Calculated properties

Formula  Space group  Theory  Result
Bi2 Pd4 Sb2 Zr3  I-42m, tetragonal  r2SCAN meta-GGA  shear modulus 42.0 GPa; Young's modulus 111 GPa; Poisson ratio 0.32; density 8.72 g/cm³; hydrostatic bulk modulus 106 GPa; universal anisotropy index 0.18
HfZrMoAu  P4mm  r2SCAN meta-GGA  shear modulus 45.9 GPa; Young's modulus 125 GPa; Poisson ratio 0.36; density 12.3 g/cm³; hydrostatic bulk modulus 153 GPa; universal anisotropy index 0.19
Ca2 Mg1 P2  Cmc21, orthorhombic  r2SCAN meta-GGA  shear modulus 35.2 GPa; Young's modulus 86.4 GPa; Poisson ratio 0.23; density 2.35 g/cm³; hydrostatic bulk modulus 51.8 GPa; universal anisotropy index 0.37
Ce1 O9 Ta3  C2/m, monoclinic  r2SCAN+U  shear modulus 96.8 GPa; Young's modulus 250 GPa; Poisson ratio 0.29; density 8.77 g/cm³; hydrostatic bulk modulus 200 GPa; universal anisotropy index 1.1
Hf3 N16 Na4 Ti9  Pm, monoclinic  r2SCAN meta-GGA  shear modulus 117 GPa; Young's modulus 287 GPa
ScAgZnIn  F-43m  r2SCAN meta-GGA  shear modulus 32.2 GPa; Young's modulus 86.2 GPa; Poisson ratio 0.34; density 7.46 g/cm³; hydrostatic bulk modulus 89.6 GPa; universal anisotropy index 2.8
Ca2Au3Sn  Pmm2  r2SCAN meta-GGA  shear modulus 22.7 GPa; Young's modulus 60.9 GPa; Poisson ratio 0.34; density 9.39 g/cm³; hydrostatic bulk modulus 54.9 GPa; universal anisotropy index 0.99
Au1 Rb1 Se1  Cmcm, orthorhombic  r2SCAN+rVV10  shear modulus 7.9 GPa; Young's modulus 20.8 GPa; Poisson ratio 0.31; density 6.40 g/cm³; hydrostatic bulk modulus 18.0 GPa; universal anisotropy index 5.0